{"compound": "La₄SrTe₅", "space_group": "I4/mmm, #139", "method": "HSE06", "calculated electronic band gap [eV]": 0.00}
{"compound": "PrRbS₂", "space_group": "R3̄m, #166", "system": "temperature: 300 K", "method": "r²SCAN+rVV10", "cubic anharmonic force as a percentage of the harmonic force at classical thermal displacements": 21, "percentage contribution of four-phonon processes to the scattering of heat-carrying phonons": 10, "tunnelling contribution as a percentage of thermal conductivity": 2}
{"compound": "Al₂Pd₃Ba₃", "space_group": "P6̄2m, #189", "method": "r2SCAN", "main component V_zz of the aluminum EFG tensor [10²¹ V/m²]": 3.42, "asymmetry parameter of the electric field gradient at the aluminum site": 0.00, "C_Q(²⁷Al) [MHz]": 12.11}
{"compound": "PdAs₂ (111) on top of La₂O₂Se (0001)", "method": "r²SCAN+rVV10", "shortest interatomic distance across the interface [Å]": 2.16, "interface dipole [eV]": 1.20}
{"compound": "NiBaAs", "space_group": "P2₁3, #198", "method": "r2SCAN", "volume-normalized absorption cross section of a small nanosphere in water (400–700 nm) [μm²/μm³]": 21, "volume-normalized absorption cross section of a small nanosphere in water (700–1350 nm) [μm²/μm³]": 5.9}
{"compound": "In₄AlBP₂Bi₄", "space_group": "C222, #21", "system": "superlattice period 1 + 1", "method": "vdW-DF-cx", "remark": "doubtful: it includes the strain energy of another functional's geometry", "formation energy from the elements [eV per atom]": 0.19}
{"compound": "hexagonal Co (101̄0)/BaSe (100)", "method": "r²SCAN+rVV10 with HSE06 band edges", "remark": "this method failed a lab check: a barrier's change between two metals on one substrate", "Schottky barrier to the conduction band [eV]": 0.51, "Schottky barrier to the valence band [eV]": 2.16}
{"compound": "TiSi₂ (111) [Fddd] on top of 6H SiC (101̄0)", "method": "r²SCAN+rVV10", "shortest interatomic distance across the interface [Å]": 1.93}
{"compound": "Au₂Pt₉Mn", "space_group": "P4/mmm, #123", "system": "ε_biax = -0.75% in the (100) plane", "method": "r2SCAN", "remark": "doubtful: the run may have ended in a false, metastable or unconverged electronic or spin state", "magnetic moment per atom [μ_B/atom]": 0.06}
{"compound": "Rh₄LaSe₈", "space_group": "R3̄m, #166", "method": "r2SCAN", "calculated electronic band gap [eV]": 0.00}
{"compound": "Sc8CN3S3", "space_group": "R-3m", "method": "r2SCAN", "DOS at the Fermi level [per eV per atom]": 0.38}
{"compound": "NiLaAsN", "space_group": "P4/nmm, #129", "method": "r2SCAN", "real part of the dielectric function at 633 nm": 8.2, "imaginary part of the dielectric function at 633 nm": 6.1}
{"compound": "ZnSc₂S", "space_group": "Cmcm, #63", "method": "r2SCAN", "DOS at the Fermi level [per eV per atom]": 0.58}
{"compound": "Sc2AlCrS6", "space_group": "R3", "method": "r2SCAN", "T_Curie [K]": 11, "mean-field critical temperature [K]": 16, "Curie–Weiss temperature [K]": 16, "energy span of the magnon dispersion [meV]": 6.4, "spin-wave stiffness [meV Å²]": 13, "exchange stiffness parameter [pJ/m]": 0.08}
{"compound": "Ni₃O₅H₄", "space_group": "Pnma, #62", "method": "r²SCANh", "remark": "the magnetic order is undecided", "magnetic moment per atom [μ_B/atom]": 0.00}
{"compound": "Pt2NiSi4", "space_group": "R-3m", "system": "(11-20) surface, 3.8 Å film", "method": "HISS", "remark": "doubtful: it includes the strain energy of another functional's geometry", "surface energy [J/m2]": 1.37}
{"compound": "Ni₄Ca₂Sb₃As", "space_group": "P4̄m2, #115", "method": "r2SCAN", "imaginary dielectric function ε_2 (interband only) at 0.5 eV": 79, "imaginary dielectric function ε_2 (interband only) at 0.75 eV": 44, "imaginary dielectric function ε_2 (interband only) at 1 eV": 30, "imaginary dielectric function ε_2 (interband only) at 1.25 eV": 19, "imaginary dielectric function ε_2 (interband only) at 1.5 eV": 13, "imaginary dielectric function ε_2 (interband only) at 2 eV": 8.3}
{"compound": "Cd on Ge(111)", "method": "r²SCAN with HSE06 band edges", "Schottky barrier to the conduction band [eV]": 0.66, "Schottky barrier to the valence band [eV]": -0.01}
{"compound": "LaY4P5", "space_group": "Immm", "method": "r2SCAN", "elastic stiffness constant C44 [GPa]": 47.1, "elastic stiffness constant C55 [GPa]": 83.2, "elastic stiffness constant C66 [GPa]": 47.6}
{"compound": "SnZnBaF₆", "space_group": "P3, #143", "method": "r²SCAN + SOC", "magnitude of the valence-band spin splitting [meV]": 2, "spin-splitting energy ΔE (CB) [meV]": 4, "conduction band spin splitting parameter α_c [eV Å]": 0.15}
{"compound": "W₄Nb₅", "space_group": "I4/mmm, #139", "method": "r2SCAN", "real part of the dielectric function at 633 nm": -2.5, "imaginary part of the dielectric function at 633 nm": 24}
{"compound": "LaMg2NbN4", "space_group": "Pmn21", "system": "electrons", "method": "HSE06 + SOC", "(S²σ/τ)_max at T = 300 K [×10¹⁰ W/(m K² s)]": 6.0, "(S²σ/τ)_max at T = 600 K [×10¹⁰ W/(m K² s)]": 16, "(S²σ/τ)_max at T = 900 K [×10¹⁰ W/(m K² s)]": 28}
{"compound": "ReY₂C₂", "space_group": "Pnma, #62", "method": "r2SCAN", "V_zz(Re) [×10²¹ V/m²]": -43.9, "Re quadrupolar asymmetry parameter η_Q": 0.69, "magnitude of the Re quadrupole coupling constant [MHz]": 2059, "Re NQR frequency ν_NQR (highest line) [MHz]": 574}
{"compound": "CrErO₄", "space_group": "I4₁22, #98", "method": "r²SCAN+U", "mean on-site interatomic force constant (IFC) for Er [N/m]": 207, "mean on-site interatomic force constant (IFC) for Cr [N/m]": 735, "mean on-site interatomic force constant (IFC) for O [N/m]": 236}